r2SCAN with HSE06 band edges predicts that a vacant S site (Va<sub>S</sub>) in monoclinic Sr<sub>2</sub>P<sub>2</sub>S<sub>6</sub> in P2<sub>1</sub>/c (4e Wyckoff site, (x, y, z) = (0.36, 0.5, 0.26)) (remark: further charges may be stable) has a transition level above valence band (+2/+1) of 0.32 eV, a transition level below conduction band (+2/+1) of 3.95 eV, a transition level above valence band (+1/0) of 0.80 eV and a transition level below conduction band (+1/0) of 3.47 eV. r2SCAN predicts that orthorhombic InAg<sub>6</sub>Mg in Amm2 has a states at the Fermi level per eV per atom of its element (Ag 4d) of 0.041, a states at the Fermi level per eV per atom of its element (In 5s) of 0.12 and a states at the Fermi level per eV per atom of its element (In 5p) of 0.48. r2SCAN gives rhombohedral Sc<sub>2</sub>SiSe in R-3m a lowest optical phonon at the zone centre (negative if imaginary) of 163.9 cm⁻¹. r2SCAN+U gives cobalt orthoborate kotoite (for T = 300 K) a median free path (heat carriers) of 28 nm, a median speed (heat carriers) of 3.5 km/s and a median lifetime (heat carriers) of 7.1 ps. r2SCAN predicts that monoclinic RuSi<sub>3</sub> in C2/m has a volume of 14.6 Å³ per atom. PBEsol predicts that monoclinic Ni<sub>7</sub>CuAg<sub>2</sub>Ca<sub>2</sub> in Pm has a formation energy of -0.06 eV per atom. r2SCAN predicts that hexagonal Pd<sub>3</sub>CoGe<sub>2</sub> in P-62m has a largest atomic moment of 1.44 μB, a magnetisation of 0.00 T, a size of the spin polarisation at Fermi level of 0.00 % and a lead of parallel spins over the best other order of -6 meV per magnetic atom. SevenNet-l3i5 (machine-learned potential) predicts that monoclinic Cd<sub>2</sub>PbK<sub>2</sub>Te<sub>4</sub> in C2/m (uniaxial [100] strain of -2%) has an energy relative to the unstrained cell of 1.248 meV/atom and a uniaxial stress, positive in tension of -0.552 GPa.